First-principles data

| Compound | Space group | Functional | Result |
|---|---|---|---|
| monoclinic LaCu<sub>2</sub>As<sub>2</sub>O<sub>4</sub>Se<sub>2</sub> | C2/m | r2SCAN | Se 4p contribution to N(E<sub>F</sub>) in states per eV per Se atom 0.70 |
| monoclinic La<sub>2</sub>PdCu<sub>2</sub> | C2/m | r2SCAN | imaginary part of the interband dielectric function at 0.5 eV 86; imaginary part of the interband dielectric function at 0.75 eV 55; imaginary part of the interband dielectric function at 1 eV 37; imaginary part of the interband dielectric function at 1.25 eV 31; imaginary part of the interband dielectric function at 1.5 eV 24; imaginary part of the interband dielectric function at 2 eV 11 |